DFT results

When MnCoSi2 (P4/mmm, no. 123) is calculated with r²SCAN + spin-orbit coupling, the orbital contribution to the Mn magnetic moment with spins oriented along the c axis is 0.002 Bohr magnetons, the orbital contribution to the Co magnetic moment with spins oriented along the c axis is 0.004 Bohr magnetons and the m_L(Mn) with spins along the a direction is 0.004 Bohr magnetons.
We ran r²SCAN + spin-orbit coupling on VPdPtAu (P4mm, no. 99) and found that its m_L(V) with spins along the a direction is 0.039 Bohr magnetons.
We ran r²SCAN + spin-orbit coupling on Ni8N (Fm-3m) and found that its m_L(N) with spins along the a direction is 0.002 Bohr magnetons.
We ran r²SCAN + spin-orbit coupling on Fe3NiAl4 (P2/m, no. 10) and found that its Ni orbital moment for magnetization along the b axis is 0.006 Bohr magnetons.
When Fe3PtAs4 (Pm, no. 6) is calculated with r²SCAN + spin-orbit coupling, the m_L(Pt) with the spin axis along [0.03 0 1] is 0.003 Bohr magnetons and the Pt orbital moment for magnetization along the b axis is 0.001 Bohr magnetons.
When cubic Laves phase ScCo2 is calculated with r²SCAN + spin-orbit coupling, the m_L(Sc) with spins along the a direction is -0.011 Bohr magnetons and the m_L(Co) with spins along the a direction is 0.076 Bohr magnetons.
We ran r²SCAN + spin-orbit coupling on ScCo5P2 (Immm, no. 71) and found that its m_L(Sc) with spins along the a direction is -0.004 Bohr magnetons and its orbital contribution to the Sc magnetic moment with spins oriented along the c axis is -0.003 Bohr magnetons.
When Fe5Ni2 (I4/mmm, no. 139) is calculated with r²SCAN + spin-orbit coupling, the orbital contribution to the Ni magnetic moment with spins oriented along the c axis is 0.066 Bohr magnetons and the m_L(Ni) with spins along the a direction is 0.055 Bohr magnetons.
When Ti6Co5Cu (Immm, no. 71) is calculated with r²SCAN + spin-orbit coupling, the m_L(Cu) with spins along the a direction is 0.005 Bohr magnetons and the orbital contribution to the Cu magnetic moment with spins oriented along the c axis is 0.005 Bohr magnetons.
When MnNiRhPt (Pmmm) is calculated with r²SCAN + spin-orbit coupling, the m_L(Ni) with spins along the a direction is 0.045 Bohr magnetons.
When Y2CoRuZn (Imm2) is calculated with r²SCAN + spin-orbit coupling, the m_L(Co) with spins along the a direction is 0.082 Bohr magnetons and the Co orbital moment for magnetization along the b axis is 0.081 Bohr magnetons.
When Fe6CoSi (P4/mmm, no. 123) is calculated with r²SCAN + spin-orbit coupling, the orbital contribution to the Co magnetic moment with spins oriented along the c axis is 0.069 Bohr magnetons and the m_L(Co) with spins along the a direction is 0.067 Bohr magnetons.
When Ti5CrSb2 (I4/mcm) is calculated with r²SCAN + spin-orbit coupling, the orbital contribution to the Cr magnetic moment with spins oriented along the c axis is -0.023 Bohr magnetons.
We ran r²SCAN + spin-orbit coupling on MnSi2 (P4/mmm, no. 123) and found that its orbital contribution to the Mn magnetic moment with spins oriented along the c axis is 0.005 Bohr magnetons.
When ScTa3Fe8 (R3m, no. 160) is calculated with r²SCAN + spin-orbit coupling, the orbital contribution to the Sc magnetic moment with spins oriented along the c axis is -0.007 Bohr magnetons and the m_L(Sc) with spins along the a direction is -0.005 Bohr magnetons.
We ran r²SCAN + spin-orbit coupling on Ti2VZn (P4/mmm) and found that its orbital contribution to the V magnetic moment with spins oriented along the c axis is -0.022 Bohr magnetons and its m_L(V) with spins along the a direction is -0.021 Bohr magnetons.